Calculated properties

* Pd3AgHg2 (space group No. 65): r2SCAN formation energy -0.2 eV/atom
* Al6AsSb5 (space group No. 156): PBEsol+SOC (remark: doubtful: the gap is so narrow that the bands may be inverted) hole mass (harmonic mean over directions) 0.152 m_e
* Hf3AuN (space group No. 221): r2SCAN density of states within about 0.4 eV of the Fermi level 0.509 states/eV per atom
* C4H4Br2CuN8O6 (space group No. 14): r²SCAN+rVV10 shifted to the HSE06 gap refractive index at 589 nm (at 5° from c) 1.77, refractive index at 589 nm (along b) 1.78, refractive index at 589 nm (nearly perpendicular to the bc plane) 1.95
* CaCuSF (space group No. 129): r2SCAN rms displacement along one axis at 298 K (Ca) 0.089 Å, rms displacement along one axis at 298 K (Cu) 0.131 Å, rms displacement along one axis at 298 K (S) 0.089 Å, rms displacement along one axis at 298 K (F) 0.092 Å
* CuMgCoO3 (space group No. 8): r²SCAN+U formation energy -1.7 eV/atom
* C8H8Br2F2 (space group No. 14): HSE06 computed band gap 6.2 eV
* Co2Ni13 (space group P-1): r2SCAN elastic constant (C45) 39.8 GPa, elastic constant (C46) -2.5 GPa, elastic constant (C56) 0.2 GPa
* Li2RaSiS4 (space group I-42m): PBEsol formation energy -1.4 eV/atom
* SrSiF (space group No. 166): r2SCAN electron density of states mass 1.7 m_e, effective density of conduction states at 300 K 5.4e+19 per cm³, distance to the next conduction band 0.64 eV, hole mass 1.8 m_e, hole density of states mass 6.2 m_e, effective density of valence states at 300 K 3.9e+20 per cm³
* Na3Li2SbO5 (space group No. 12): G0W0@r²SCAN (with r²SCAN's spin-orbit coupling added) computed least direct gap by G0W0 with spin-orbit coupling 5.36 eV, computed excess of the least direct gap over the band gap by G0W0 with spin-orbit coupling 0.35 eV
* SrCa2Pt2 (space group P4/mbm): r2SCAN interband ε2 (0.5 eV) 46, interband ε2 (0.75 eV) 35, interband ε2 (1 eV) 19, interband ε2 (1.25 eV) 20, interband ε2 (1.5 eV) 25, interband ε2 (2 eV) 16